VTlCs₂Br₆ (Fm-3m) | r2SCAN+U+rVV10 | total magnetic moment per formula unit 0.00 μB
aluminum oxide bromide (AlOBr) (Pca2₁) | r2SCAN+D4 | net magnetic moment 0.00 μB/formula unit
PbPdBa (P2₁3) | r2SCAN+rVV10 | total magnetic moment per formula unit 0.00 μ_B
IrZrP (Pnma) | DFT (r2SCAN) | total spin moment 0.00 μB per formula unit
Bi6Mg26Th4O43 (P-1) | r2SCAN+U | magnetic moment 0.00 μB per formula unit
Ga₃Zn₂Tb₂ (Cmcm) | DFT (r2SCAN) (remark: 4f moments left out) | total magnetic moment 0.00 μB per formula unit
Al₁₂Ti (Cmmm) | DFT (r2SCAN) | net magnetic moment 0.00 μB/formula unit
W₂Gd₃P₃N₁₂ (Ia-3d) | DFT (r2SCAN) (remark: the magnetic order is undecided) | magnetic moment per formula unit 0.00 μB
Mo₃CrLi₄Cs₄O₁₆ (P-43m) | r2SCAN+rVV10 | total magnetic moment 0.00 μB per formula unit
Fe5Ga (Cmmm) | mBEEF | total magnetic moment per formula unit 13.06 μ_B
Sc4Si7 (Fmm2) | DFT (r2SCAN) | total spin moment 0.00 μB per formula unit
Mo₅CrTe₆ (Pm) | r2SCAN+rVV10 | total spin moment 0.00 μB/formula unit